Compound & Symmetry & Case & Theory & Remark & Result \\
\hline
bixbyite indium oxide & - & fluorine dopant on an oxygen site paired with a magnesium dopant on an indium site & HSE06 & shallow levels aren't counted & highest stable charge state 1 e; most negative thermodynamically stable charge state 0 e \\
trigonal Cu2CaTe2 & P-3m1 & - & PBEsol & without LO-TO splitting & top zone-centre optical mode 193 cm-1 \\
tetragonal BiScSr & I4/mmm & - & r2SCAN+rVV10 & - & interband ε2 at 3 eV 12; interband ε2 at 5 eV 7.4 \\
orthorhombic Ni2Ca2O5 & Pbam & - & r2SCAN+U & - & bulk modulus B0 123 GPa \\